r2SCAN+U predicts that cubic Ba2CaFeO6 (Fm-3m) (at 300 K) has a frequency below which heat is carried in 100 nm grains (50%) of 61 cm-1 and a frequency below which heat is carried in 100 nm grains (90%) of 203 cm-1. r2SCAN gives monoclinic MgCdO2 (Cm) (at 600 K) a frequency below which heat is carried in 100 nm grains (50%) of 76 cm-1 and a frequency below which heat is carried in 100 nm grains (90%) of 254 cm-1. r2SCAN+U predicts that orthorhombic NiPtO4 (Cmmm) (at 600 K) has a frequency below which heat is carried in 100 nm grains (50%) of 125 cm-1 and a frequency below which heat is carried in 100 nm grains (90%) of 259 cm-1. r2SCAN+rVV10 gives tetragonal CuGaGeTe4 (I-4) (at 300 K) a frequency below which heat is carried in 100 nm grains (50%) of 42 cm-1 and a frequency below which heat is carried in 100 nm grains (90%) of 74 cm-1. r2SCAN gives monoclinic Sn3(P2O7)2 (P21/c) (at 300 K) a frequency below which heat is carried in 100 nm grains (50%) of 39 cm-1 and a frequency below which heat is carried in 100 nm grains (90%) of 180 cm-1. r2SCAN predicts that YLF (lithium yttrium tetrafluoride) (at 600 K) has a frequency below which heat is carried in 100 nm grains (50%) of 71 cm-1 and a frequency below which heat is carried in 100 nm grains (90%) of 267 cm-1. r2SCAN+rVV10 gives triclinic ZnInGaSe3S (P1) (at 300 K) a frequency below which heat is carried in 100 nm grains (50%) of 46 cm-1 and a frequency below which heat is carried in 100 nm grains (90%) of 80 cm-1. r2SCAN+rVV10 predicts that rhombohedral GeSe (germanium(II) selenide) (R-3m) (at 300 K) has a frequency below which heat is carried in 100 nm grains (50%) of 63 cm-1 and a frequency below which heat is carried in 100 nm grains (90%) of 112 cm-1. r2SCAN gives monoclinic Rb2Gd4Cu4S9 (C2/m) (at 300 K) a frequency below which heat is carried in 100 nm grains (50%) of 39 cm-1 and a frequency below which heat is carried in 100 nm grains (90%) of 107 cm-1. r2SCAN+rVV10 predicts that orthorhombic Sc2TeSe2 (Immm) (at 600 K) has a frequency below which heat is carried in 100 nm grains (50%) of 78 cm-1 and a frequency below which heat is carried in 100 nm grains (90%) of 168 cm-1. r2SCAN+U gives CoTiTeO6 (P-31c) (at 600 K) a frequency below which heat is carried in 100 nm grains (50%) of 86 cm-1 and a frequency below which heat is carried in 100 nm grains (90%) of 296 cm-1. r2SCAN gives tetragonal AlN (aluminium nitride) (P42/mnm) (at 300 K) a frequency below which heat is carried in 100 nm grains (50%) of 255 cm-1 and a frequency below which heat is carried in 100 nm grains (90%) of 434 cm-1. r2SCAN gives monoclinic YBiO4 (P21/c) (at 600 K) a frequency below which heat is carried in 100 nm grains (50%) of 60 cm-1 and a frequency below which heat is carried in 100 nm grains (90%) of 317 cm-1. r2SCAN predicts that half-Heusler TiRhSb (F-43m) (at 300 K) has a frequency below which heat is carried in 100 nm grains (50%) of 90 cm-1 and a frequency below which heat is carried in 100 nm grains (90%) of 185 cm-1. r2SCAN+rVV10 gives tetragonal SrAl2Te4 (I422) (at 600 K) a frequency below which heat is carried in 100 nm grains (50%) of 45 cm-1 and a frequency below which heat is carried in 100 nm grains (90%) of 306 cm-1. r2SCAN+rVV10 gives monoclinic La2Br5 (P21/m) (at 600 K) a frequency below which heat is carried in 100 nm grains (50%) of 34 cm-1 and a frequency below which heat is carried in 100 nm grains (90%) of 92 cm-1. r2SCAN gives MgCo2S4 (Fd-3m) (at 300 K) a frequency below which heat is carried in 100 nm grains (50%) of 103 cm-1 and a frequency below which heat is carried in 100 nm grains (90%) of 260 cm-1. r2SCAN predicts that triclinic CuMgP2O7 (P-1) (at 600 K) has a frequency below which heat is carried in 100 nm grains (50%) of 91 cm-1 and a frequency below which heat is carried in 100 nm grains (90%) of 356 cm-1. r2SCAN predicts that CaSO4 (P6222) (at 300 K) has a frequency below which heat is carried in 100 nm grains (50%) of 64 cm-1 and a frequency below which heat is carried in 100 nm grains (90%) of 192 cm-1. r2SCAN predicts that orthorhombic TmCuB5O10 (Ibam) (at 600 K) has a frequency below which heat is carried in 100 nm grains (50%) of 121 cm-1 and a frequency below which heat is carried in 100 nm grains (90%) of 734 cm-1. r2SCAN predicts that rhombohedral KBe2(BO3)F2 (potassium fluoroboratoberyllate) (R-3c) (at 300 K) has a frequency below which heat is carried in 100 nm grains (90%) of 591 cm-1. r2SCAN gives orthorhombic YSc2N3 (Immm) (at 300 K) a frequency below which heat is carried in 100 nm grains (50%) of 159 cm-1 and a frequency below which heat is carried in 100 nm grains (90%) of 349 cm-1. r2SCAN gives CaGeO3 (I41/a) (at 300 K) a frequency below which heat is carried in 100 nm grains (50%) of 71 cm-1 and a frequency below which heat is carried in 100 nm grains (90%) of 189 cm-1. r2SCAN predicts that monoclinic CaTiO3 (calcium titanium trioxide) (P21/c) (at 600 K) has a frequency below which heat is carried in 100 nm grains (50%) of 80 cm-1 and a frequency below which heat is carried in 100 nm grains (90%) of 357 cm-1.